{"compound": "Nb2Y2C3", "space_group": "C2/m, monoclinic", "method": "PBEsol", "conventional cell volume (14 atoms) [Å³]": 213.7}
{"compound": "L10 CuNi", "method": "PET-OMat-S (machine-learned potential)", "volume of the conventional unit cell (Z = 1) [Å³]": 22.37}